DFT results

Formula & Symmetry & Case & Functional & Remark & Result \\
\hline
Sc$_{4}$Sb$_{3}$Te & Cmmm & Sc-site Hf (next to 5 Sb and 1 Te), 1/16 substitution & DFT (r2SCAN) & - & electronic DOS in a window of about ±0.4 eV centered on the Fermi energy 0.382 states/eV per atom \\
TiCr$_{3}$C$_{2}$Si$_{2}$ & P3m1 & C-site Ge (next to 3 Cr and 3 Ti), 1/8 substitution & DFT (r2SCAN) & doubtful & electronic DOS in a window of about ±0.4 eV centered on the Fermi energy 0.575 states/eV per atom; spin polarisation near the Fermi level -2.36 %; net magnetic moment of the simulation cell (spin only) 8.951 μ_B; largest local magnetic moment (spin contribution) 2.198 μ_B \\
TaPt$_{6}$Pb & Cmmm & ordered Cmmm structure & BEEF-vdW & - & electronic DOS in a window of about ±0.4 eV centered on the Fermi energy 0.588 states/eV per atom \\
Hf$_{3}$TiRh$_{4}$As$_{4}$ & Pm & lattice parameters set to Hf$_{3}$TiRh$_{4}$Si$_{4}$ values & DFT (r2SCAN) & doubtful: the average over energy may be far from the value at the Fermi level itself, and can even change the other way & electronic DOS in a window of about ±0.4 eV centered on the Fermi energy 0.264 states/eV per atom \\
TaVPt$_{2}$ & P4/mmm & - & rev-vdW-DF2 & - & electronic DOS in a window of about ±0.4 eV centered on the Fermi energy 0.749 states/eV per atom \\
CrPdAs & P-62m & As-site P (next to 6 Cr and 3 Pd), doped with 16.7% phosphorus & OFR2 & - & electronic DOS in a window of about ±0.4 eV centered on the Fermi energy 0.370 states/eV per atom; spin polarisation near the Fermi level 11.71 %; net magnetic moment of the simulation cell (spin only) 18.31 μ_B; largest local magnetic moment (spin contribution) 3.025 μ_B \\
La2Zn4Al3Si & C222 & Au substituting for Zn (site 2 of 3), 1 in 12 & vdW-DF2 & - & electronic DOS in a window of about ±0.4 eV centered on the Fermi energy 0.317 states/eV per atom \\
Mn$_{2}$FeGe$_{3}$ & Cmmm & - & MGGAC & - & electronic DOS in a window of about ±0.4 eV centered on the Fermi energy 0.404 states/eV per atom; spin polarisation near the Fermi level -2.34 %; largest local magnetic moment (spin contribution) 2.530 μ_B \\
TiNb$_{2}$TaC$_{4}$ & P4/mmm & Ti-site W, doped with 12.5% tungsten & hybrid DFT (HSE06) & - & electronic DOS in a window of about ±0.4 eV centered on the Fermi energy 0.272 states/eV per atom \\
Sr2PdPtSb2 & Pc & - & DFT (PBEsol) & - & electronic DOS in a window of about ±0.4 eV centered on the Fermi energy 0.425 states/eV per atom; G$_{VRH}$ 26.49 GPa; E$_{VRH}$ 70.61 GPa; Poisson's ratio (Voigt–Reuss–Hill average) 0.333; polycrystalline longitudinal sound velocity 3.725 km s⁻¹; polycrystalline shear wave velocity 1.866 km s⁻¹ \\
Y$_{3}$Ni$_{4}$As$_{4}$ & Immm & - & MN12-L & - & electronic DOS in a window of about ±0.4 eV centered on the Fermi energy 0.490 states/eV per atom \\
MnAu5 & Pmmn & spins ferromagnetic & SCAN & - & electronic DOS in a window of about ±0.4 eV centered on the Fermi energy 0.308 states/eV per atom; spin polarisation near the Fermi level -19.00 %; largest local magnetic moment (spin contribution) 4.285 μ_B \\
YScPd$_{4}$Sn$_{2}$ & R-3m & - & SCAN+rVV10 & - & electronic DOS in a window of about ±0.4 eV centered on the Fermi energy 0.452 states/eV per atom \\
HfTi$_{2}$Pt$_{2}$NiAl$_{3}$ & Amm2 & - & BLYP & - & electronic DOS in a window of about ±0.4 eV centered on the Fermi energy 0.665 states/eV per atom \\
Si$_{6}$GeCSn$_{4}$ & C2 & (001)-plane biaxial strain: +2.4%, cell clamped out of plane & DFT (PBEsol) & - & electronic DOS in a window of about ±0.4 eV centered on the Fermi energy 0.170 states/eV per atom; E$_{strain}$ 12.94 meV/atom; average in-plane stress (tensile positive) 3.638 GPa \\
Sr$_{2}$Ag$_{5}$Ga$_{3}$ & P-4m2 & neutral Ga antisite on the Ag site (site 2 of 4), 30 atoms/cell & BEEF-vdW & - & electronic DOS in a window of about ±0.4 eV centered on the Fermi energy 0.400 states/eV per atom \\
AgSn$_{2}$TeSe$_{3}$ & R-3m & neutral Te antisite on the Sn site (next to 6 Se), 28 atoms/cell & DFT (r2SCAN) & - & electronic DOS in a window of about ±0.4 eV centered on the Fermi energy 0.388 states/eV per atom \\
VSn3Se8 & P2/m & - & DFT (r2SCAN) & - & electronic DOS in a window of about ±0.4 eV centered on the Fermi energy 0.356 states/eV per atom; spin polarisation near the Fermi level 47.04 %; largest local magnetic moment (spin contribution) 1.434 μ_B \\
Ti$_{2}$ZnGa & P4/mmm & - & DFT-LDA & - & electronic DOS in a window of about ±0.4 eV centered on the Fermi energy 0.868 states/eV per atom \\
Co$_{2}$AlSi$_{2}$ & P-3m1 & Si-site Sn, 1/18 substitution & DFT-LDA & - & electronic DOS in a window of about ±0.4 eV centered on the Fermi energy 0.338 states/eV per atom \\
PdNi$_{3}$GeSi$_{3}$ & R3 & - & DFT (PBEsol) & doubtful: the average over energy may be far from the value at the Fermi level itself, and can even change the other way & electronic DOS in a window of about ±0.4 eV centered on the Fermi energy 0.401 states/eV per atom \\
Ti$_{2}$AlN & P6$_{3}$/mmc & Ti-site Cr, 1/16 substitution & DFT (PBEsol) & - & electronic DOS in a window of about ±0.4 eV centered on the Fermi energy 0.461 states/eV per atom; spin polarisation near the Fermi level 1.18 %; net magnetic moment of the simulation cell (spin only) 1.006 μ_B; largest local magnetic moment (spin contribution) 0.978 μ_B \\
IrCo$_{5}$Al$_{2}$ & Amm2 & neutral Al antisite on the Co site (site 1 of 3), 32 atoms/cell & vdW-DF2 & - & electronic DOS in a window of about ±0.4 eV centered on the Fermi energy 1.116 states/eV per atom; spin polarisation near the Fermi level -57.83 %; net magnetic moment of the simulation cell (spin only) 24.15 μ_B; largest local magnetic moment (spin contribution) 1.571 μ_B \\
HfSnS$_{2}$Te$_{2}$ & Cm & neutral Sn vacancy (next to 2 S and 4 Te), 36 atoms/cell & SCAN+rVV10 & - & electronic DOS in a window of about ±0.4 eV centered on the Fermi energy 0.238 states/eV per atom \\
Mg3TaIr4 & P4/mmm & neutral Ta vacancy, 32-atom cell & OFR2 & - & electronic DOS in a window of about ±0.4 eV centered on the Fermi energy 0.442 states/eV per atom \\
Sn$_{2}$VMo$_{2}$Se$_{10}$ & P-3m1 & - & TM & - & electronic DOS in a window of about ±0.4 eV centered on the Fermi energy 0.538 states/eV per atom; spin polarisation near the Fermi level 27.34 %; largest local magnetic moment (spin contribution) 1.416 μ_B \\
Ir$_{2}$Ni & Pnma & - & hybrid DFT (HSE06) & - & electronic DOS in a window of about ±0.4 eV centered on the Fermi energy 0.900 states/eV per atom \\
MoRu$_{3}$ & Pm-3m & - & r²SCAN-L & - & electronic DOS in a window of about ±0.4 eV centered on the Fermi energy 0.982 states/eV per atom \\
MgHfPd$_{2}$ & Cmmm & - & DFT (r2SCAN) & - & electronic DOS in a window of about ±0.4 eV centered on the Fermi energy 0.536 states/eV per atom \\
TaCu$_{3}$Zn$_{2}$ & P4/mmm & - & SCAN & - & electronic DOS in a window of about ±0.4 eV centered on the Fermi energy 0.401 states/eV per atom \\
HfZr$_{6}$N$_{7}$ & C2/m & neutral Zr vacancy (site 1 of 3), 28 atoms/cell & r²SCAN+D3(BJ)-ATM+SOC & - & electronic DOS in a window of about ±0.4 eV centered on the Fermi energy 0.278 states/eV per atom \\
PtCoNi$_{2}$B$_{4}$ & Pm & - & DFT (PBEsol) & - & electronic DOS in a window of about ±0.4 eV centered on the Fermi energy 0.461 states/eV per atom \\